Simulation summary

MEAM (force field) predicts that hcp Ca [P63/mmc] (started as hcp) has an energy relative to fcc of 5.02 meV per atom.